First-principles data

formula; space group; theory; result
Ta2Ni3Zn; P63/mmc; r2SCAN meta-GGA; "unit cell volume 157.0 Å³; number of atoms in the cell 12; volume per atom 13.08 Å³"
Pb2GeSe3; P-3m1; DFT (PBE); "conventional cell volume (Z = 1) 166.2 Å³; volume per atom 27.71 Å³"
Y6ZnGeN8; P-42m, no. 111; vdW-DF2; "unit-cell volume 282.8 Å³; number of atoms in the cell 16; volume per atom 17.67 Å³"
Hf3Ta2Ga3; P63/mcm, no. 193; r2SCAN meta-GGA; "volume of the unit cell 292.0 Å³; number of formula units Z 2"